Calculated properties

amorphous 58.7SiO2-32.6MgO-8.7Al2O3 (mol%) / DFT-r2SCAN (remark: a learned potential made the glass) / formation energy E_f -2.955 eV per atom
a-Si0.51La0.49O1.528N0.151 / DFT-r2SCAN (remark: a learned potential made the glass) / formation energy E_f -3.178 eV per atom